r²SCAN+U predicts that LiCoInF6 [#102] has a compression modulus of 77 GPa.
r2SCAN gives La3AcZr4O14 [R-3m] a theoretical minimum direct energy gap of 4.61 eV and a theoretical band gap in the presence of spin-orbit coupling of 4.59 eV.
r²SCAN+rVV10 gives C12H10Cl2N2S2 [#9] an average Bader charge of C of 0.07 e, an average Bader charge of H of 0.22 e, an average Bader charge of N of -1.28 e, an average Bader charge of S of 0.03 e and an average Bader charge of Cl of -0.25 e.
r²SCAN+U gives Sc6PuO12 [#148] a magnitude of the spin contribution to the plutonium magnetic moment in the presence of SOC of 1.90 μB and a total spin mag. moment incl. SO coupling of 1.88 μB per formula unit.
r2SCAN predicts that the (110) surface of La3Ni2B2N3 [I4/mmm] (ending in 2 Ni over La3B2N3) has a workfunction of 3.21 eV.
HSE06 predicts that sulfur substituting for antimony (site 2 of 2) in La4PAsSb2 [#10] (sublattice concentration 1/8) has a near-Fermi-level density of states (DOS, window half-width ≈ 0.4 eV) of 0.116 states/eV per atom.
PBEsol gives CdTi2O5 [#63] a highest zone-center phonon frequency of the computed cell of 960.2 1/cm.
r²SCAN+rVV10 gives V3MoS8 [#8] (evaluated at temperature T = 600 K) a cubic anharmonicity of the forces at classical thermal amplitudes as a percentage of the harmonic term of 19, a four-phonon scattering as a percentage of all scattering of heat-carrying phonons of 7 and a tunnelling contribution as a percentage of thermal conductivity of 2.
r2SCAN predicts that MgCdS2 [P-4m2] has a Mg-projected mean phonon frequency of 257 1/cm, a Cd-projected mean phonon frequency of 99 1/cm and a S-projected mean phonon frequency of 243 1/cm.
PBEsol gives Al6PAs3Sb2 [#156] a reciprocal of the direction-averaged inverse hole effective mass of 0.268 mₑ, a VRH shear modulus G of 34.73 GPa, a Hill-averaged Young's modulus of 88.63 GPa, a c11 of 116.6 GPa and a c12 of 44.81 GPa.
r2SCAN gives TmAu3 [#59] an unscreened Drude plasma energy of 5.19 eV, a lowest principal unscreened plasma frequency of 4.63 eV, an energy of the lowest plasmon mode of 12.59 eV, a plasmonic figure of merit −ε′/ε″ at 633 nm of 0.57, a solar energy absorption of an opaque layer of 35 % and a T_vis of a 10 nm film of 33 %.
r2SCAN gives Zn2Sn2AsP3 [#5] a static εr of 13.4.
r2SCAN gives Ag2Zn3Al [#15] an electronic density of states at the Fermi level N(EF) of 0.25 per eV per atom.
r2SCAN gives MoCo2Rh [Cmcm] a (ρλ)_max (worst transport axis) of 20.0 ×10⁻¹⁶ Ω m².
r2SCAN gives Fe3PtSb8 [#10] a Fe 3d PDOS at EF (states/eV/Fe atom) of 0.42, a Pt 5d PDOS at EF (states/eV/Pt atom) of 0.069, a Sb 5s PDOS at EF (states/eV/Sb atom) of 0.009 and a Sb 5p PDOS at EF (states/eV/Sb atom) of 0.14.
r2SCAN gives BeAl2SiN4 [#33] a mass per unit volume of 3.27 g/cm3, an energy relative to competing phases of 28 meV per atom and a cohesive energy Ec of 5.84 eV/atom.